Computed values

crystal; symmetry; case; functional; relative area of the {001} form in the equilibrium morphology [%]
PbSb2O6; P-31m; face: (0 0 1); r2SCAN; 33